| compound | symmetry | system | theory | result |
|---|---|---|---|---|
| ordered RhIn0.25Ga0.75 | I4/mmm, no. 139 | - | r2SCAN | interband contribution to ε2 at 0.5 eV 17; interband contribution to ε2 at 0.75 eV 20; interband contribution to ε2 at 1 eV 20; interband contribution to ε2 at 1.25 eV 20; interband contribution to ε2 at 1.5 eV 17; interband contribution to ε2 at 2 eV 14 |
| Na2SeO3 | P21/c, no. 14 | - | r2SCAN | effective mass of holes at 10° to the ab-plane normal 2.4 m₀; mh* along b 3.5 m₀; hole effective mass at 10° from the a axis 3.5 m₀ |
| BaAlBrCl4 | C2/m | - | r²SCAN+rVV10 | barium 5p occupation number per atom 6.0; barycentre of the filled part of the Ba 5p band referenced to the valence band edge Ev -11.55 eV; aluminum 3p occupation number per atom 1.4; bromine 4p occupation number per atom 5.8; barycentre of the filled part of the Br 4p band referenced to the valence band edge Ev -0.39 eV; chlorine 3p occupation number per atom 5.5 |
| Ga2AlAsSe3 | Cm | - | r²SCAN+rVV10 | C44 35.0 GPa; C55 24.6 GPa; C66 18.6 GPa; C15 -1.2 GPa; C25 4.8 GPa; C35 -12.6 GPa |
| rh-In2O3 | - | - | r2SCAN | Bader volume averaged over In sites 12.0 Å3; Bader volume averaged over O sites 13.2 Å3 |
| NaPbCuS2 | P2/c, no. 13 | - | r²SCAN shifted to the HSE06 gap | 589 nm refractive index for polarization 27° off the c-axis 2.63; index of refraction for b-polarized light (589 nm) 2.64; refractive index at 589 nm in a direction 14° from the a axis 2.76 |
| C8H12BiCu2I5N4 | P-1, no. 2 | - | r²SCAN+rVV10 | effective mass mn* for electrons 4° away from the c axis 1.9 m₀; electron effective mass me* at 4° from a 3.2 m₀ |
| TaRh9Sn2 | P4/mmm | - | r2SCAN | nearest-neighbour Rh–Rh distance 2.71 Å; shortest Ta–Rh distance 2.71 Å; shortest Rh–Sn distance 2.76 Å |
| VP | Pnma, no. 62 | - | r2SCAN | unscreened Drude plasma frequency ħω_p 1.96 eV; minimum principal-axis bare plasma energy ħω_p,min 1.67 eV; lowest plasmon frequency 21.33 eV; fraction of incident sunlight absorbed by an opaque specimen 47 %; visible transmittance T_vis at a film thickness of 10 nm 28 %; spectral extent of optical hyperbolicity 0.00 eV |
| Cd2HgS2Te | P3m1, no. 156 | - | TASK | theoretical Eg 0.24 eV |
| ScMgAuGa | F-43m, no. 216 | - | r2SCAN | real relative permittivity (n² − k²) at 633 nm -1.2; ε″(633 nm) 14 |
| C14H12Br2CdN4S2 | P-1, no. 2 | - | r²SCAN+rVV10 | average net Bader charge per Cd atom 1.10 e; average net Bader charge per C atom 0.22 e; average net Bader charge per N atom -1.39 e; average net Bader charge per H atom 0.19 e; average net Bader charge per S atom 0.15 e; average net Bader charge per Br atom -0.62 e |
| NbP3O9 | Cc | - | HSE06 | theoretical minimum direct band gap 2.05 eV |
| K2NaInAs2 | Ibam, no. 72 | - | r²SCAN+rVV10 | percentage lattice strain Δa/a at 1% volume dilatation 0.37; per cent change in b-axis length for a unit-cell volume change of 1 per cent 0.31; percent expansion of the c axis for 1% volume expansion 0.32 |
| Pr2Zn6Ge3 | P-62m, no. 189 | neutral V_Zn, at (0.71, 0, 0.5), Wyckoff 3g, in the Zn-rich regime | r2SCAN | formation energy 0.50 eV |
| Pd2Cu | P63/mmc, no. 194 | - | r²SCAN-L | DOS within ~0.2 eV of EF 1.095 states/eV per atom |